When GaO₅SbSr (C2/c) is calculated with r²SCAN, the magnitude of the Ga quadrupole coupling constant is 9.83 MHz, the highest-frequency Ga NQR line is 5.37 MHz, the V_zz(Sb) is 2.29 ×10²¹ V/m², the asymmetry parameter of the electric field gradient at Sb is 0.26, the magnitude of the Sb quadrupole coupling constant is 30.0 MHz and the highest-frequency Sb NQR line is 8.89 MHz.
When Pt₄Sb₄Zr₃ (I4̄2m) is calculated with r²SCAN, the single-axis rms displacement u_rms (Zr, 0 K) is 0.033 Å, the single-axis rms displacement u_rms (Pt, 0 K) is 0.030 Å and the single-axis rms displacement u_rms (Sb, 0 K) is 0.034 Å.
When the (010) face of InPt₂Y (P2₁/m) (8.7 Å thick layer) is calculated with HSE, the workfunction is 4.09 eV.
When Au₃PdSb₄Sr₂ (P4̄m2) is calculated with r2SCAN+rVV10, the volume per atom is 24.9 Å3/atom.
We ran r²SCAN on AlAu₁₁La (C2/m) and found that its average Bader volume of La is 21.1 Å^3, its average Bader volume of Au is 19.9 Å^3 and its average Bader volume of Al is 6.5 Å^3.
When In₄Mg₄Sr₃ (Immm) is calculated with r²SCAN, the ⟨ε_2^inter⟩ (800–2500 nm) is 23.
We ran r2SCAN+rVV10 shifted to the HSE06 gap on BrCl₇Nb₃ (Cm) and found that its refractive index n (λ → ∞) is 2.61, its electronic contribution to the dielectric constant is 6.82, its refractive index at 589 nm is 2.21, its birefringence in the long-wavelength limit is 0.658, its Δn(589 nm) is 0.123 and its direct-transition absorption onset at α = 1 × 10⁴ cm⁻¹ is 1.28 eV.
We ran r²SCAN on skutterudite Co₂Ge₃Te₃ and found that its average Bader volume of Co is 12.8 Å^3, its average Bader volume of Ge is 18.9 Å^3 and its average Bader volume of Te is 27.6 Å^3.
When Sc5Sn3Si (P63/mcm) is calculated with r²SCAN, the DOS at the Fermi level (SOC included) is 0.54 per eV per atom.
We ran r²SCAN on AuCl₆Sb (P1̄) and found that its r2SCAN gap without SOC is 1.20 eV.
When LiNbPt₂ (P4/mmm) (-1% (001) biaxial strain) is calculated with r²SCAN, the volume per atom is 14.4 Å3/atom.
We ran r2SCAN+SOC on C₈H₁₆HgMnN₁₂S₈ (I4̄) and found that its spin contribution to the magnetization is 0.10 T.
When wurtz-kesterite Ag₂S₄SiZn is calculated with GGA-PBEsol, the computed minimum direct band gap is 1.756 eV. In the lab, it shows a band gap of 3.28 eV (monoclinic, direct).
We ran r²SCAN on CGe₂MoWY₂ (Cm) and found that its volumetric mass density is 8.053 g/cm3, its average nearest-neighbour interatomic distance is 2.343 Å, its cell length a is 11.07 Å, its lattice parameter b is 3.857 Å, its unit-cell parameter c is 7.162 Å and its conventional unit cell angle β is 124.0 deg.
When BiO₆PbSb (P3̄1c) is calculated with r²SCAN, the energy separation ΔE to the next valence band is 0.90 eV.
When La₂Pd₃Sb (P6₃/mmc) is calculated with r²SCAN, the V_zz(La) is -0.96 ×10²¹ V/m², the asymmetry parameter of the electric field gradient at La is 0.00, the magnitude of the La quadrupole coupling constant is 4.78 MHz, the highest-frequency La NQR line is 1.03 MHz, the V_zz(Sb) is -5.00 ×10²¹ V/m² and the asymmetry parameter of the electric field gradient at Sb is 0.00.